According to r2SCAN+SOC, holes in Ge2TeSe in Pmc21 (remark: The undoped crystal's own electrons and holes change the coefficient by 10 μV/K or more up to 10¹⁹ per cm³ at 600 K and up to 10²⁰ at 900 K, and the second set's often at heavier doping and lower temperature too. Those values hang on the gap, and on giving electrons and holes the same relaxation time. r2SCAN usually makes a gap too narrow. HSE06 gives these bands a gap of 0.36 eV) has a (S²σ/τ)_max at T = 300 K of 25 ×10¹⁰ W/(m K² s), a (S²σ/τ)_max at T = 600 K of 73 ×10¹⁰ W/(m K² s) and a (S²σ/τ)_max at T = 900 K of 120 ×10¹⁰ W/(m K² s).
At the r2SCAN level, Zr2Pt2In in P42/mnm shows a principal EFG component V$_{zz}$ at the In site of 8.30 ×10²¹ V/m², an In quadrupolar asymmetry parameter η$_Q$ of 0.00, an absolute value of the nuclear quadrupole coupling constant of indium of 155 MHz and a highest-frequency In NQR line of 25.8 MHz.
At the HSE06+SOC level, orthorhombic Hf$_3$PN$_6$ in Cmc2$_1$ shows a Seebeck coefficient at zero doping and 300 K with 1/τ(E) ∝ DOS(E) of 2 uV/K, a Seebeck coefficient at zero doping and 600 K with 1/τ(E) ∝ DOS(E) of 7 uV/K and a Seebeck coefficient at zero doping and 900 K with 1/τ(E) ∝ DOS(E) of 11 uV/K.
At the r2SCAN+rVV10 level, monoclinic MgRa$_2$Br$_6$ in P2$_1$/c shows an energy above the hull (EAH) of 8 meV/atom, a cohesive energy of 3.80 eV/atom, a calculated density of 5.27 g/cm³ and a spin-orbit-corrected formation energy per atom of -2.230 eV/atom.
At the vdW-DF-cx level, tetragonal ZnRuY$_2$ in P4/mmm shows an atomic volume of 20 Å3/atom.
At the PBEsol level, monoclinic HgCu$_2$SiSeS$_2$Te in Cm (-0.5% uniaxial strain along [100]) shows an E$_{strained}$ − E$_{unstrained}$ of 0.158 meV/atom and a σ (uniaxial, tension positive) of -0.469 GPa.
At the r2SCAN level, KTl3Be2F8 in P-3m1 shows a minimum beryllium–fluorine bond distance d$_{min}$ of 1.54 Å, a minimum thallium–fluorine bond distance d$_{min}$ of 2.45 Å and a minimum potassium–fluorine bond distance d$_{min}$ of 2.59 Å.
According to r2SCAN+rVV10, tetragonal Hg$_2$SiTe$_4$ in I-4 has a computed VBM–CBM gap of 0.9 eV.
At the HSE06 level, tetragonal PbAg$_2$SiO$_4$ in I-4 (at 12 GPa) shows a unit-cell parameter a of 5.993 Å, a c-axis length of 5.836 Å, a calculated density of 8.161 g/cm³, an average nearest-neighbor distance ⟨d$_{NN}$⟩ of 1.896 Å, a shortest center-to-vertex distance in the Pb coordination polyhedron of 2.382 Å and a maximum first-shell bond length around lead of 2.382 Å.
At the BLYP level, chalcopyrite ZnSnP2 in I-42d shows an effective isotropic shear modulus μ of 36.9 GPa, an aggregate Young's modulus of 90.0 GPa, an effective isotropic Poisson ratio of 0.221, an elastic modulus C$_{11}$ of 87.7 GPa, an elastic modulus C$_{12}$ of 36.7 GPa and an elastic modulus C$_{13}$ of 36.7 GPa.
At the r2SCAN level, hexagonal SnAuSm in P6$_3$mc shows an average on-site force constant of Sm of 108 N/m, an average on-site force constant of Au of 79 N/m and an average on-site force constant of Sn of 122 N/m.
At the PBEsol level, Sc6RuS2 in P-62m shows an atomic volume of 18 Å3/atom.
At the r2SCAN level, tetragonal SnAl$_2$Sc in I4/mmm shows a principal EFG component V$_{zz}$ at the Sc site of -1.28 ×10²¹ V/m², a Sc quadrupolar asymmetry parameter η$_Q$ of 0.00, an absolute value of the nuclear quadrupole coupling constant of scandium of 6.81 MHz, a highest-frequency Sc NQR line of 1.46 MHz, a principal EFG component V$_{zz}$ at the Al site of -0.20 ×10²¹ V/m² and an Al quadrupolar asymmetry parameter η$_Q$ of 0.00.
At the r2SCAN level, hexagonal ZnAgHf in P-6m2 shows a σ$_{abs}$/V for a small spherical nanoparticle in water at λ = 400–700 nm of 15 μm²/μm³ and a σ$_{abs}$/V for a small spherical nanoparticle in water at λ = 700–1350 nm of 4.3 μm²/μm³.
At the DD-RSH-CAM level, interstitial H (H$_{\mathrm{i}}$) in orthorhombic AlAuSe$_2$ in Ibam (remark: further charges may be stable) shows an ε(−/+) − E$_v$ of 1.01 eV and an E$_c$ − ε(−/+) of 1.47 eV.
At the r2SCAN+rVV10 level, CsRbTiS3 in C2/m shows a ΔE$_f$ of -1.6 eV/atom.
At the PBEsol+DMFT level, a neutral missing O atom (v$_{\mathrm{O}}$) in rhombohedral H$_6$Cu$_3$NiO$_6$Cl$_2$ in R-3m (36-atom cell) shows a highest long-lived on-site d-electron moment in the paramagnetic (PM) phase of 1.869 μB and a largest unscreened (instantaneous) d-shell local moment of 1.903 μB.
According to r2SCAN with HSE06 band edges, a missing O atom (v$_{\mathrm{O}}$) in wolframite-type TaInO$_4$ (site 4g at 0.24 0.12 0.6) (remark: further charges may be stable) has an ε(0/2+) − E$_v$ of 3.26 eV, an E$_c$ − ε(0/2+) of 2.04 eV, an ε(−/0) − E$_v$ of 4.75 eV, an E$_c$ − ε(−/0) of 0.55 eV, an ε(2−/−) − E$_v$ of 4.92 eV and an E$_c$ − ε(2−/−) of 0.38 eV.
According to r2SCAN, CaY2F8 in Fmm2 has an electron effective mass for density of states calculations of 0.64 m0, an effective density of states in the conduction band at 300 K of 1.3e+19 cm^-3, an energy separation to the next conduction band of 0.53 eV, a hole mass of 24 m0, a valence band DOS mass of 22 m0 and an effective density of states in the valence band at 300 K of 2.5e+21 cm^-3.
According to r2SCAN+U, triclinic Cu$_4$Ag$_2$F$_9$ in P-1 has an energy above the hull (EAH) of 111 meV/atom and a calculated density of 5.46 g/cm³.
According to optB88-vdW, hexagonal ordered ZrRhGa$_{0.5}$Al$_{0.5}$ in P-6m2 (remark: doubtful: it includes the strain energy of another functional's geometry) has a ΔE$_f$ of -0.8 eV/atom.
According to r2SCAN, intermetallic Y2MnAl3 in R-3m has a DOS at E$_F$ of 0.52 per eV per atom.
According to r2SCAN+SOC, orthorhombic Ba$_2$Tl$_2$O$_5$ in Pnma has a magnitude of the valence-band spin splitting of 0.00 meV, an α (VB spin splitting) of 0.00 eV Å, a conduction band spin-splitting energy of 0.00 meV and a conduction-band spin-splitting constant α of 0.00 eV Å.
At the PET-MAD-S 1.6 (machine-learned potential) level, rhombohedral SnCdPb$_2$S$_4$ in R3m shows an incompressibility of 60 GPa.
According to r2SCAN+rVV10, K3ZnCl5 (potassium zinc chloride) in I4/mcm has an in-plane (ab) electron effective mass of 0.50 m0 and an effective mass of electrons along the crystallographic c axis of 0.46 m0.
According to r2SCAN+rVV10, monoclinic SnScTe$_3$ in P2$_1$/m has a reflectance (λ = 450 nm) of 44 %, a reflectance (λ = 550 nm) of 44 %, a reflectance (λ = 633 nm) of 38 % and a reflectance (λ = 650 nm) of 38 %.
At the r2SCAN level, orthorhombic AlPt$_2$Sr$_2$ in Immm shows a ΔE$_f$ of -0.9 eV/atom.
At the r2SCAN+SOC level, orthorhombic PtRuMoNb in Pmmm shows a computed VBM–CBM gap of 0.0 eV.
At the r2SCAN+rVV10 level, orthorhombic Nb$_2$B$_3$(111)/monoclinic In$_2$Ge$_2$O$_7$(111) shows a shortest film–substrate distance of 1.43 Å and an interfacial dipole energy of -0.55 eV.
According to PBEsol, tetragonal Cd$_2$Mg$_2$CsAs$_3$ in P4mm (remark: doubtful) has an orientationally averaged electronic relative permittivity ε$_r$,∞ of 10.10 and an orientationally averaged refractive index in the long-wavelength limit of 3.179.
According to PBEsol, rhombohedral ordered Ga$_{0.875}$Al$_{0.125}$P$_{0.5}$Sb$_{0.5}$ in R3m has a ΔE$_f$ of -0.2 eV/atom.
According to r2SCAN, trigonal ordered Sc$_{0.5}$In$_{0.25}$Al$_{0.25}$N in P3m1 (at 8 GPa) has an atomic volume of 12 Å3/atom.